HSE06 gives Na3Ba2CaP2As (space group Amm2) (on the lattice of Na3Ba2CaP2Sb) a theoretical direct band gap of 1.766 eV.

M06-SX predicts that Ga5AlP4As2 (space group P3m1) has a theoretical direct band gap of 1.752 eV.